Simulation summary

Within GFN1-xTB (tight binding), AlB5N6 (Amm2) (remark: doubtful: it relaxed to a cell whose proportions differ from the given one's by over 8%) is found to have a conventional cell volume of 262.7 Å³ and a number of atoms in the cell of 24.
gallium sesquioxide (P-3m1, no. 164) was studied in PBE, where its conventional cell volume equals 58.77 Å³ and its number of atoms in the cell equals 5.
Within r2SCAN, the scandium calcium tin oxide Sc2CaSnO6 (R3, no. 146) is found to have a volume of the conventional unit cell (hexagonal axes, Z = 3) of 373.0 Å³.
Within r2SCAN, CaNiSiN (P4/nmm, no. 129) is found to have a unit cell volume of 111.3 Å³ and a number of atoms in the cell of 8.
Within r2SCAN, the calcium lanthanum yttrium carbide CaLaY2C8 (Imma, no. 74) is found to have a unit-cell volume of 727.2 Å³ and a number of atoms in the cell of 48.
the bismuth iron oxide BiFeO4 (Cmmm, no. 65) was studied in r2SCAN, where its volume of the unit cell equals 144.5 Å³ and its number of atoms in the cell equals 12.
Within LDA, intermetallic TaCo2In (Fm-3m, no. 225) (remark: doubtful) is found to have a unit cell volume (16 atoms) of 218.0 Å³ and a volume per atom of 13.62 Å³.
ordered Cs3GdI2.5Cl3.5 (P1, no. 1) was studied in PBE, where its unit-cell volume (20 atoms) equals 1043 Å³.
the zinc manganese sulfide ZnMnS2 (P3m1, no. 156) was studied in r²SCAN+rVV10, where its cell volume V (Z = 1) equals 81.04 Å³.
Within AM05, dicesium sulfide (Fm-3m, no. 225) is found to have a conventional cell volume (Z = 4) of 540.2 Å³ and a volume per atom of 45.02 Å³.
Within PET-OMat-S+D3(BJ) (machine-learned potential), ordered In0.75Ga0.25Se0.5S0.5 (P3m1, no. 156) is found to have a volume of the conventional unit cell (8 atoms) of 213.2 Å³.
Within r2SCAN, Ag2In2Te3Se (C2, no. 5) is found to have a unit cell volume of 519.6 Å³ and a number of formula units Z of 2.
dicalcium magnesium disilicate (P-421m, no. 113) was studied in BEEF-vdW, where its volume of the unit cell equals 318.0 Å³ and its number of formula units Z equals 2.
Within HSE06, ordered Ba0.5Sr0.5LaAu4 (Immm, no. 71) is found to have a conventional cell volume of 628.7 Å³ and a number of atoms in the cell of 24.
intermetallic Ta8Sn (I4/mmm, no. 139) was studied in PBEsol, where its volume of the unit cell (18 atoms) equals 324.9 Å³.
Within PBEsol, the cadmium mercury zinc sulfide Cd2HgZn3S6 (P3m1, no. 156) is found to have a unit cell volume of 263.7 Å³, a number of formula units Z of 1 and a volume per atom of 21.97 Å³.
Within r2SCAN, K6O2Se (P-31m, no. 162) is found to have a unit cell volume (Z = 1) of 288.4 Å³.
Within PET-MAD-S 1.6 (machine-learned potential), the hafnium indium nitride Hf2In2N (R-3m, no. 166) is found to have a unit-cell volume (hexagonal axes) of 279.5 Å³ and a number of formula units Z of 3.
Within PBEsol, gamma-Si3N4 (Fd-3m) is found to have a cell volume of 464.7 Å³ and a number of atoms in the cell of 56.
AZTS (Fmm2, no. 42) was studied in MACE-MPA-0 (machine-learned potential), where its volume of the unit cell equals 756.3 Å³, its number of atoms in the cell equals 32 and its volume per atom equals 23.63 Å³.
ordered Mg0.25Hg0.75Te (P-4m2, no. 115) was studied in PET-OMat-S (machine-learned potential), where its unit cell volume equals 290.6 Å³, its number of atoms in the cell equals 8 and its volume per atom equals 36.33 Å³.
Within r2SCAN, lithium metaborate (I-42d, no. 122) is found to have a volume of the conventional unit cell (16 atoms) of 114.1 Å³.
ordered ReS0.5Se1.5 (P-1, no. 2) was studied in r²SCAN+D3(BJ), where its conventional cell volume (12 atoms) equals 242.9 Å³.
Within LDA, BiIn3O6 (R3) is found to have a unit cell volume (hexagonal axes, 30 atoms) of 402.5 Å³.
CaRhIn (Pnma) was studied in r2SCAN, where its volume of the conventional unit cell equals 261.6 Å³ and its number of formula units Z equals 4.
magnesium titanium trioxide (C2/m, no. 12) was studied in rigid-ion Morse (force field), where its conventional cell volume equals 228.2 Å³, its number of formula units Z equals 4 and its volume per atom equals 11.41 Å³.
Within r2SCAN, intermetallic LaNd2Ir6 (Imma, no. 74) is found to have a unit-cell volume (Z = 4) of 676.1 Å³ and a volume per atom of 18.78 Å³.
Within r²SCAN+U, Ba2CuTaO6 (Fm-3m) is found to have a unit cell volume (40 atoms) of 525.2 Å³.
RuPdGa2 (Fm-3m) was studied in HISS, where its unit-cell volume equals 218.2 Å³, its number of formula units Z equals 4 and its volume per atom equals 13.64 Å³.
the potassium scandium lead oxide KScPb2O6 (Amm2, no. 38) was studied in PBE, where its conventional cell volume (Z = 2) equals 320.6 Å³.
silver monoiodide (P3m1, no. 156) was studied in r²SCAN+D4, where its cell volume V equals 127.8 Å³, its number of formula units Z equals 2 and its volume per atom equals 31.94 Å³.
cubic HfO2 (Fm-3m) was studied in r2SCAN (remark: doubtful), where its unit cell volume (12 atoms) equals 127.5 Å³.